According to r2SCAN shifted to the HSE06 gap, monoclinic K2HgSnO4 (space group #5) has a refractive index at 589 nm (along b) of 1.88, a refractive index at 589 nm (at 4° from a) of 1.89 and a refractive index at 589 nm (nearly perpendicular to the ab plane) of 2.04.
At the r2SCAN+rVV10 level, orthorhombic BaNpO4 (space group #57) shows a net magnetic moment of 0.00 μB/atom.
According to r2SCAN meta-GGA, ScZnSn (space group P63/mmc) has a theoretical band gap with spin-orbit coupling of 0.00 eV.
According to r2SCAN+rVV10, C8H5LiO4 (space group P21/c) has a nearest neighbours (H–O) of 1.01 Å, a nearest neighbours (H–C) of 1.08 Å, a nearest neighbours (C–O) of 1.23 Å, a nearest neighbours (C–C) of 1.39 Å and a nearest neighbours (Li–O) of 1.91 Å.